Simulation summary

inverse Heusler Mn2CoSi by r²SCAN → absorptive part of the interband relative permittivity at 3 eV 20, absorptive part of the interband relative permittivity at 5 eV 8.5
CdZnSe2 in #8 by r²SCAN+rVV10 → mean on-site force constant Φii of Cd 95 N/m, mean on-site force constant Φii of Zn 96 N/m, mean on-site force constant Φii of Se 130 N/m
GaAlSe3 in #9 by r²SCAN+rVV10 and r²SCAN → second-order elastic constant C46 -9.3 GPa
ZrFeAl2 in #11 by r²SCAN → electric field gradient Vzz at Zr -5.85 ×10²¹ V/m², (Vxx − Vyy)/Vzz at the Zr site 0.26, unsigned quadrupole coupling constant (QCC) of Zr 24.9 MHz, highest Zr NQR frequency 7.37 MHz, electric field gradient Vzz at Fe 3.87 ×10²¹ V/m², (Vxx − Vyy)/Vzz at the Fe site 0.45
YCu2Al3 in #191 by MACE-MPA-0 (machine-learned potential) → lowest q = 0 optical phonon frequency ν_opt (minus sign if imaginary) 118.8 cm-1
BaSrGa6AlIn in #44, -1% equibiaxial strain in (010) by r²SCAN → lattice constant a 6.395 Å, lattice parameter b 6.530 Å, length of lattice vector c 21.72 Å, calculated density 5.749 g cm⁻³, mean nearest-neighbour (NN) spacing 2.789 Å, d_min(In–first shell) 2.660 Å
LiAgNaTaTe4 in P222 by PET-OMAD-S (machine-learned potential) → formation energy per atom -0.4 eV per atom
Zr5Sb3 in P63/mcm by r²SCAN → cell volume per atom 23 Å³ per atom
ScCu2GaO4 in P-3m1 by GGA-PBEsol → cell volume per atom 12 Å³ per atom
Y2Ru2Al in #64 by r²SCAN → ħω_p (intraband, unscreened) 3.10 eV, smallest principal Drude plasma energy ħω_p 2.88 eV, position of the lowest plasmon resonance 13.19 eV, −ε1/ε2 at 633 nm 0.08, solar absorptance αs (opaque) 43 %, daylight transmission at 10 nm thickness 25 %
LiNbO3-type MgSnO3, substitutional Li on the Mg site, at the chemical potential limit most favorable to the defect by r²SCAN with HSE06 band edges (remark: further charges may be stable) → formation energy at the VBM for charge state +1 2.73 eV, formation energy at the VBM for charge state 0 1.91 eV, formation energy at the VBM for charge state -1 3.33 eV
In5Sb in #65 by r²SCAN → absorptive part of the interband relative permittivity at 3 eV 6.2, absorptive part of the interband relative permittivity at 5 eV 1.8